rhombohedral PdY₈Ge₃Te₄ in R3̄m
functional: r2SCAN+rVV10
energy above hull: 57 meV/atom
cohesive energy: 5.18 eV/atom
states at Fermi level: 0.43 per eV per atom
unenhanced Sommerfeld coefficient: 16.3 mJ/(mol K²)
density: 5.90 g/cm³
formation energy with spin-orbit coupling: -1.339 eV/atom

orthorhombic Au₅Pd₆Mg in Cmmm
functional: r2SCAN
energy above hull: 20 meV/atom
cohesive energy: 3.86 eV/atom
states at Fermi level: 0.28 per eV per atom
unenhanced Sommerfeld coefficient: 7.8 mJ/(mol K²)
density: 14.1 g/cm³
formation energy with spin-orbit coupling: -0.246 eV/atom

hexagonal Mo₃VN₄ in P6̄m2, +2.4% [0001]/[11̄00] shear strain
functional: PBEsol+DMFT
electronic heat capacity coefficient γ: 8.416 mJ/(mol K²)

orthorhombic PdBaGe₂ in Cmcm
functional: r2SCAN, harmonic
ratio of the lowest phonon gap's upper edge to its lower (1 if there is no gap) by r2SCAN: 1
zero-point energy by r2SCAN: 21.3 meV per atom
vibrational entropy at 298 K by r2SCAN: 168.8 J/(mol K)

Pd12AgBi3 in P4/mmm
functional: r2SCAN
energy above hull: 2 meV/atom
cohesive energy: 3.89 eV/atom
states at Fermi level: 0.31 per eV per atom
unenhanced Sommerfeld coefficient: 11.7 mJ/(mol K²)
density: 12.44 g/cm³
formation energy with spin-orbit coupling: -0.159 eV/atom

Al3BP4 in P-4m2
functional: PBEsol
lowest optical phonon at the zone centre (negative if imaginary): 104.9 cm⁻¹
mean linear thermal expansion coefficient at 300 K: 3.188 10⁻⁶/K
mean Grüneisen parameter at 300 K: 0.515
heat capacity at constant pressure at 300 K: 158.88 J/(mol K)
entropy at 298.15 K: 153.76 J/(mol K)

orthorhombic IrNiPu in Imma
functional: r2SCAN
energy above hull: 0.0 meV/atom
cohesive energy: 5.56 eV/atom
states at Fermi level: 1.17 per eV per atom
unenhanced Sommerfeld coefficient: 8.31 mJ/(mol K²)
density: 16.54 g/cm³
formation energy with spin-orbit coupling: -0.573 eV/atom

rhombohedral In₂Ti₂N in R3̄m
functional: PBEsol+DMFT
electronic heat capacity coefficient γ: 7.970 mJ/(mol K²)

non-crystalline Al₂O₃-La₂O₃ (46 mol% La₂O₃, balance Al₂O₃)
functional: r2SCAN+rVV10
remark: a learned potential made the glass
vibrational entropy at 300 K: 2.37 k_B per atom
zero-point energy: 71.9 meV/atom

Fe2Ni6Pt in C2/m
functional: r2SCAN
energy above hull: 49 meV/atom
cohesive energy: 4.89 eV/atom
states at Fermi level: 0.84 per eV per atom
unenhanced Sommerfeld coefficient: 17.91 mJ/(mol K²)
density: 10.63 g/cm³
formation energy with spin-orbit coupling: -0.116 eV/atom

non-crystalline B₀.₄₇N₀.₄₁H₀.₁₂ (mass density 2.816 g cm⁻³)
functional: r2SCAN+rVV10
remark: a learned potential made the glass; the glass is under strong stress
vibrational entropy at 300 K: 0.619 k_B per atom
zero-point energy: 167 meV/atom

tetragonal AlNiLa in P4/nmm
functional: PBEsol+DMFT
electronic heat capacity coefficient γ: 4.821 mJ/(mol K²)
experimental value: AlNiLa (phase not stated): Sommerfeld coefficient 1.899 mJ/(mol K²) (heat capacity)

Eu2Cu5Al5 in Pmmm
functional: r2SCAN
energy above hull: 0.0 meV/atom
cohesive energy: 3.85 eV/atom
states at Fermi level: 0.58 per eV per atom
unenhanced Sommerfeld coefficient: 16.4 mJ/(mol K²)
density: 6.23 g/cm³

A15 IrMo₃, pressure: 7.5 GPa
functional: PBEsol+DMFT
electronic heat capacity coefficient γ: 12.244 mJ/(mol K²)

ScCr2Ga4 in I4/mmm, (101) surface, 3.9 Å film
functional: PBEsol+DMFT
electronic heat capacity coefficient γ: 17.304 mJ/(mol K²)

corundum-type V2O3 in R-3c, -1% biaxial strain in the (11-20) plane
functional: PBEsol+DMFT
electronic heat capacity coefficient γ: 74.80 mJ/(mol K²)

tetragonal AlAuZr₂ in P4/mmm
functional: r2SCAN
energy above hull: 54 meV/atom
cohesive energy: 5.13 eV/atom
states at Fermi level: 0.82 per eV per atom
unenhanced Sommerfeld coefficient: 7.76 mJ/(mol K²)
density: 8.75 g/cm³
formation energy with spin-orbit coupling: -0.548 eV/atom

orthorhombic CuReV₂As₂ in Imma
functional: PBEsol+DMFT
electronic heat capacity coefficient γ: 9.330 mJ/(mol K²)

trigonal Pt₂MgBa₃O₉ in P3̄m1
functional: r2SCAN
vibrational entropy (50 K): 28 J/(mol K)
vibrational entropy (100 K): 108 J/(mol K)
vibrational entropy (200 K): 256 J/(mol K)
vibrational entropy (298 K): 374 J/(mol K)
vibrational entropy (600 K): 609 J/(mol K)
vibrational entropy (1000 K): 795 J/(mol K)

Pd3Pt5 in R-3m
functional: r2SCAN
energy above hull: 0.0 meV/atom
cohesive energy: 5.12 eV/atom
states at Fermi level: 1.93 per eV per atom
unenhanced Sommerfeld coefficient: 36.48 mJ/(mol K²)
density: 17.78 g/cm³
formation energy with spin-orbit coupling: -0.040 eV/atom

orthorhombic MnVGe in Pnma
functional: r2SCAN
energy above hull: 30 meV/atom
cohesive energy: 4.20 eV/atom
states at Fermi level: 0.32 per eV per atom
unenhanced Sommerfeld coefficient: 2.25 mJ/(mol K²)
density: 6.93 g/cm³

rhombohedral Ir₃NpRb₂O₁₂ in R3̄m
functional: r2SCAN
energy above hull: 22 meV/atom
cohesive energy: 4.93 eV/atom
states at Fermi level: 0.26 per eV per atom
unenhanced Sommerfeld coefficient: 11.2 mJ/(mol K²)
density: 7.16 g/cm³
formation energy with spin-orbit coupling: -1.564 eV/atom

orthorhombic MoHf₃C₄ in Cmmm
functional: PBEsol+DMFT
electronic heat capacity coefficient γ: 7.872 mJ/(mol K²)

MgLa3O in Pm-3m
functional: PBEsol
lowest optical phonon at the zone centre (negative if imaginary): 77.34 cm⁻¹
mean linear thermal expansion coefficient at 300 K: 10.57 10⁻⁶/K
mean Grüneisen parameter at 300 K: 1.256
heat capacity at constant pressure at 300 K: 121.50 J/(mol K)
entropy at 298.15 K: 190.90 J/(mol K)

tetragonal Al₆TiLu in P4/mmm
functional: PBEsol+DMFT
electronic heat capacity coefficient γ: 6.344 mJ/(mol K²)

monoclinic TiZrSe₄ in P2/m, (001) biaxial strain, ε∥ = -3%, ε⊥ = 0
functional: PBEsol+DMFT
electronic heat capacity coefficient γ: 1.992 mJ/(mol K²)

monoclinic CuPd₄Ni₃ in C2/m
functional: r2SCAN
energy above hull: 43 meV/atom
cohesive energy: 4.28 eV/atom
states at Fermi level: 0.80 per eV per atom
unenhanced Sommerfeld coefficient: 15.12 mJ/(mol K²)
density: 10.56 g/cm³

tetragonal TaCu₂GdSr₂O₈ in I4/mcm
functional: a learned potential, harmonic, at constant volume, without any electrons' part, on a structure that the potential relaxed and DFT didn't
harmonic heat capacity at 298 K by a learned potential: 284 J/(mol K)

MgMnZn4 in F-43m
functional: r2SCAN
energy above hull: 14 meV/atom
cohesive energy: 1.93 eV/atom
states at Fermi level: 0.22 per eV per atom
unenhanced Sommerfeld coefficient: 3.18 mJ/(mol K²)
density: 6.23 g/cm³

tetragonal AgIrSr₂N in P4/mmm
functional: r2SCAN
energy above hull: 0.0 meV/atom
cohesive energy: 4.26 eV/atom
states at Fermi level: 0.37 per eV per atom
unenhanced Sommerfeld coefficient: 4.40 mJ/(mol K²)
density: 7.28 g/cm³
formation energy with spin-orbit coupling: -0.580 eV/atom

Zr2Ti2Al3 in Cmmm
functional: PBEsol+DMFT
electronic heat capacity coefficient γ: 12.628 mJ/(mol K²)

Rb2Tl3OsO6 in C2/m
functional: r2SCAN
energy above hull: 36 meV/atom
cohesive energy: 3.91 eV/atom
states at Fermi level: 0.22 per eV per atom
unenhanced Sommerfeld coefficient: 6.1 mJ/(mol K²)
density: 7.91 g/cm³
formation energy with spin-orbit coupling: -1.140 eV/atom